- Fe5Co3 [Pmmm, no. 47]: r2SCAN net magnetic moment 19.17 μB per formula unit
- EuMg2Sb2 [P-3m1]: PBE (remark: other calculations of this phase find no net moment) net moment per formula unit 7.00 μB